Pm-3m RbGeI3(100) on Fd-3m C(100) was studied in r²SCAN+rVV10, where its shortest interfacial contact distance equals 1.88 Å.

Within r²SCAN+rVV10, SiC(110) (F-43m) covered by BiAlO3(11-20) is found to have a shortest interfacial contact distance of 1.69 Å.